Computed values

The (101) surface of CrRh2Te4 (C2/m) was studied in RPBE, where its RPBE-calculated adsorption energy E_ads for CO equals -1.00 eV.